Computed values

ScInCl₄Br₂ (space group No. 5)
functional: r²SCAN
average high-frequency dielectric constant: 3.284
directionally averaged long-wavelength refractive index: 1.812

yttrium germanide (YGe) (space group No. 62)
functional: r²SCAN
lattice parameter a: 7.968 angstrom
cell length b: 3.940 angstrom
c-axis length: 5.784 angstrom
crystallographic density D_x: 5.909 g/cm3
mean nearest-neighbour distance: 2.810 angstrom
minimum distance between any two atoms: 2.652 angstrom

Np₂O(PO₄)₂ (space group No. 64)
functional: r²SCAN shifted to the HSE06 gap
long-wavelength index of refraction: 1.75
high-frequency relative permittivity: 3.06
refractive index n (λ = 589 nm): 1.78
Δn (long-wavelength limit): 0.149
589 nm birefringence: 0.170
ν_d: 28

intermetallic Sc₂RuPd (space group No. 123)
functional: r²SCAN
crystallographic density D_x: 7.272 g/cm3
mean nearest-neighbour distance: 2.783 angstrom
lattice parameter a: 3.254 angstrom
c-axis length: 6.416 angstrom
average distance from the Pd site to its 8 nearest neighbors: 2.850 angstrom